DFT results

* intermetallic TaCuAgAl [F-43m, #216]: r²SCAN average volume per atom 15.5 Å3/atom
* intermetallic Ba3Pd2In4 [C2/m, #12]: r²SCAN C46 5.2 GPa
* indium gallium aluminum nitride (InGaAl2N4) [P-42m, #111]: r²SCAN lattice parameter a 4.558 angstrom, lattice constant c 4.558 angstrom, density 5.165 g cm⁻³, avg. NN distance rNN 1.944 angstrom, minimum distance from Al to its nearest neighbors 1.910 angstrom, longest Al bond length in the first coordination shell 1.910 angstrom
* intermetallic AgZn2Ga [R3m, #160]: PET-MAD-S 1.6 (machine-learned potential) elastic stiffness constant C44 27.03 GPa, polycrystalline Poisson's ratio ν (Hill average) 0.389, isotropic aggregate VP 3.619 km s⁻¹, isotropic aggregate VS 1.543 km s⁻¹, Debye characteristic temperature from elastic data 207.1 K